Computed values

## Ta₄CuNi₂ (space group Cmmm)
r2SCAN+rVV10 results
unit cell volume: 204.4 Å³
number of formula units Z: 2

## ideal β-cristobalite germanium dioxide (space group Fd-3m)
revPBE results
cell volume V (24 atoms): 513.7 Å³

## GeSi₂ (space group I4₁/amd)
PET-MAD-S 1.6 (machine-learned potential) results
unit cell volume: 251.4 Å³
number of atoms in the cell: 12

## Pt₃Cu₂Ga (space group P2/m)
DFT-PBEsol results
volume of the unit cell (Z = 1): 81.49 Å³

## Sc₄CoNi₃ (space group P4/mmm)
DFT (r2SCAN) results
remark: doubtful
conventional cell volume: 124.9 Å³
number of formula units Z: 1

## V₆₄PtSi₃₁C₃₂ (space group P-6m2)
DFT (r2SCAN) results
unit cell volume (Z = 1): 1435 Å³

## NiRh₂Bi₆ (space group Cm)
DFT (r2SCAN) results
unit cell volume: 458.6 Å³
number of atoms in the cell: 18
volume per atom: 25.48 Å³

## HfIr (space group P4/mmm)
PET-OMat-S (machine-learned potential) results
volume of the conventional unit cell: 34.93 Å³
number of atoms in the cell: 2

## Co₃Ni (space group P6₃/mmc)
DFT (r2SCAN) results
unit cell volume (Z = 2): 84.80 Å³
volume per atom: 10.60 Å³

## C₁₂H₄Br₄Se₂S₄ (space group P-1)
rVV10 results
unit cell volume (Z = 1): 425.8 Å³

## BiPb₂TaO₆ (space group Fm-3m)
DFT-PBEsol results
volume of the unit cell: 614.6 Å³
number of formula units Z: 4

## Ta₄CuGa (space group I422)
r2SCAN-L results
volume of the conventional unit cell (12 atoms): 197.3 Å³

## SnGeO₄ (space group P2/c)
r2SCAN+D3(BJ)-ATM results
unit-cell volume: 124.6 Å³
number of atoms in the cell: 12
volume per atom: 10.38 Å³

## rock-salt hafnium carbide (space group Fm-3m)
r2SCAN+SOC results
volume of the conventional unit cell (Z = 4): 99.66 Å³

## InScMo₂O₈ (space group P-3m1)
DFT (r2SCAN) results
unit-cell volume: 213.8 Å³
number of formula units Z: 1
volume per atom: 17.82 Å³

## ScHf (space group P-6m2)
DFT (r2SCAN) results
unit cell volume (Z = 1): 46.38 Å³

## BaLaCuSeS₂ (space group Cmcm)
r2SCAN+rVV10 results
unit-cell volume: 629.0 Å³
number of formula units Z: 4
volume per atom: 26.21 Å³

## LiCo₅O₆ (space group C2/m)
r2SCAN+U results
conventional cell volume: 225.4 Å³
number of formula units Z: 2
volume per atom: 9.390 Å³

## CaSe₂ (space group Cmcm)
TM results
conventional cell volume: 314.8 Å³
number of atoms in the cell: 12
volume per atom: 26.23 Å³

## KZrRh₅As₂ (space group P4/mmm)
DFT-PBE results
unit cell volume: 171.3 Å³
number of atoms in the cell: 9
volume per atom: 19.03 Å³

## Sn₂NbSe₂Te₄ (space group P3m1)
r2SCAN+D3(BJ) results
unit cell volume: 256.2 Å³
number of formula units Z: 1
volume per atom: 28.46 Å³

## Na₂CdI₄ (space group Cmmm)
PBEsol+D3(BJ) results
cell volume (Z = 2): 459.0 Å³

## PbSiP₂ (space group I-42d)
DFT (r2SCAN) results
volume of the conventional unit cell: 362.3 Å³
number of formula units Z: 4

## In4GaYN6 (space group P3)
SevenNet-l3i5+D3(BJ) (machine-learned potential) results
unit cell volume (12 atoms): 183.3 Å³

## pseudo-orthorhombic CAS2
DFT (r2SCAN) results
volume of the conventional unit cell: 342.7 Å³
number of atoms in the cell: 26

## chromium vanadate (space group C2)
DFT (r2SCAN) results
cell volume: 129.1 Å³
number of atoms in the cell: 12

## LiMoO₃ (space group Cc)
r2SCAN+U results
unit cell volume (Z = 4): 204.4 Å³

## Sc3AgGa2 (space group P-3m1)
DFT (r2SCAN) results
unit cell volume: 230.2 Å³
number of formula units Z: 2
volume per atom: 19.18 Å³

## K4CdPu3O12 (space group Im-3m)
r2SCAN+U results
unit-cell volume: 610.0 Å³
number of atoms in the cell: 40

## LaPu4S5 (space group C2/m)
DFT (r2SCAN) results
volume of the unit cell (20 atoms): 464.2 Å³
volume per atom: 23.21 Å³

## rutile palladium dioxide
DFT-PBEsol results
cell volume V (6 atoms): 64.38 Å³

## V₂CSi (space group R-3m)
PET-OMAD-S (machine-learned potential) results
conventional cell volume (hexagonal axes): 134.4 Å³
number of formula units Z: 3